DFT results

crystal  symmetry  method  result
Ca2NiIr3Si4  #115  r2SCAN meta-GGA  unit cell volume 164.1 Å³; number of formula units Z 1
La2PdSn3  #8  MACE-MPA-0 (machine-learned potential)  unit cell volume (12 atoms) 322.9 Å³; volume per atom 26.91 Å³
Ca3PI3  #25  GGA-PBEsol  unit cell volume 269.6 Å³; number of atoms in the cell 7
Mg2Pt3Si2  #160  r2SCAN meta-GGA  unit cell volume (hexagonal axes, 21 atoms) 329.3 Å³; volume per atom 15.68 Å³
V6O13  #5  HSE06 hybrid DFT  unit cell volume (Z = 2) 434.7 Å³
GaAl2PSb2  #156  PET-OMAD-S (machine-learned potential)  unit cell volume (Z = 1) 156.0 Å³
LiMg(CN2)(N3)  P21/m  r2SCAN meta-GGA  unit cell volume (16 atoms) 174.2 Å³
TbNi4B4  #86  GGA-PBE  unit cell volume 189.5 Å³; number of formula units Z 2
BaY2Hg4  Immm  GGA-PBEsol  unit cell volume (14 atoms) 375.9 Å³
Hf3PtS8  #10  MACE-MPA-0+D3(BJ) (machine-learned potential)  unit cell volume 247.5 Å³; number of atoms in the cell 12; volume per atom 20.62 Å³
In5GaSb6  #21  MACE-MPA-0 (machine-learned potential)  unit cell volume (Z = 2) 839.0 Å³; volume per atom 34.96 Å³
La2Pt4GaGe3  P-4m2  r2SCAN meta-GGA  unit cell volume (10 atoms) 194.6 Å³
rutile MoO2  #136  CHGNet 0.3.0 (machine-learned potential)  unit cell volume 73.21 Å³; number of atoms in the cell 6; volume per atom 12.20 Å³
Ga3P2As  #44  GGA-PBEsol  unit cell volume 251.1 Å³; number of atoms in the cell 12
Np2Se3S  #51  r2SCAN+rVV10  unit cell volume 291.6 Å³; number of formula units Z 2; volume per atom 24.30 Å³
La3RhIn5  P-62m  GGA-PBEsol  unit cell volume 231.8 Å³; number of formula units Z 1
MnFeRu6  #63  GGA-PBEsol  unit cell volume 408.0 Å³; number of atoms in the cell 32
Ta6TiVCo4  #38  GGA-PBEsol  unit cell volume 350.7 Å³; number of atoms in the cell 24; volume per atom 14.61 Å³
CaZnSiGeN4  #82  N12  unit cell volume 186.7 Å³; number of atoms in the cell 16
TiFe2Zn  #123  r2SCAN meta-GGA  unit cell volume (Z = 1) 51.84 Å³
Ti4Mo2Ga3C3  #15  r2SCAN meta-GGA  unit cell volume 639.4 Å³; number of formula units Z 4
V4WFe  Cmmm  GGA-PBEsol  unit cell volume (Z = 2) 153.6 Å³; volume per atom 12.80 Å³
rock salt CaSe  -  MACE-MPA-0+D3(BJ) (machine-learned potential)  unit cell volume (Z = 4) 204.5 Å³
AlN  #194  rev-vdW-DF2  unit cell volume 61.96 Å³; number of atoms in the cell 4